Computed values

Q: What does r2SCAN+rVV10 give for C15H18INO (space group P-1)?
A: The NN C–H separation is 1.08 angstrom, the NN C–O separation is 1.23 angstrom, the NN C–N separation is 1.37 angstrom, the smallest carbon–carbon separation d<sub>min</sub> is 1.38 angstrom and the NN C–I separation is 2.10 angstrom.

Q: What does rev-vdW-DF2 give for Sn<sub>4</sub>Cd<sub>4</sub>Te<sub>3</sub>Se<sub>5</sub> (space group Cmm2)?
A: The V/N is 30.8 A^3/atom.

Task: estimate the HSE06+D3 result for stannous fluoroborate (space group I4/m).
Answer: magnetic moment per atom 0.00 μB per atom

Task: estimate the r2SCAN+rVV10 result for LiH (space group F-43m).
Answer: crystal density 0.67 g cm⁻³, E<sub>hull</sub> (compound itself excluded from the hull) 55 meV per atom and atomisation energy per atom 2.40 eV atom⁻¹
When LiH (Fm-3m) is measured, the density is 0.78 g/cm³ (288 to 293 K) and the cohesive energy is 112.5 kcal/mol, or 2.439 eV per atom (298 K).

Q: What does r2SCAN+rVV10 give for MAX-phase V<sub>2</sub>GaC(0001)/rhombohedral aluminum fluoride (01-12) (remark: this method failed a lab check: work of separation)?
A: The interface separation energy is 1.00 J m⁻².

Task: estimate the r2SCAN meta-GGA result for Ta<sub>2</sub>Pt<sub>9</sub>Al (space group P4/mmm).
Answer: reflectivity (450 nm) 60 %, reflectivity (550 nm) 56 %, reflectivity (633 nm) 55 % and reflectivity (650 nm) 53 %

Q: What does r2SCAN+rVV10 shifted to the HSE06 gap give for C<sub>7</sub>H<sub>6</sub>BFO<sub>2</sub> (space group P-1)?
A: The photon energy hν at the 1 per micron onset of direct absorption is 5.16 eV, the calculated onset–gap separation (E<sub>onset</sub> − E<sub>gap</sub>) is 0.17 eV, the photon energy hν at the 10 per micron onset of direct absorption is 5.24 eV, the α<sub>direct</sub> at λ = 589 nm is 0.00 per μm and the limiting efficiency of a 0.5-micrometre-thick solar cell based on the direct absorption spectrum is 0.0 %.

Q: What does HSE06 + SOC give for electron transport in inverse perovskite potassium auride oxide?
A: The S (900 K, doping 1e+18 cm⁻³) is -628 uV/K, the S (900 K, doping 1e+19 cm⁻³) is -433 uV/K, the S (900 K, doping 1e+20 cm⁻³) is -241 uV/K and the S (900 K, doping 1e+21 cm⁻³) is -89 uV/K.